DFT results

[MACE-MPA-0 (machine-learned potential)] HfNb3Si2Ge2 (Pm): cell volume = 131.9 Å³, number of formula units Z = 1
[MACE-MPA-0 (machine-learned potential)] PbLa3As3S (P-6m2): cell volume = 266.9 Å³, number of formula units Z = 1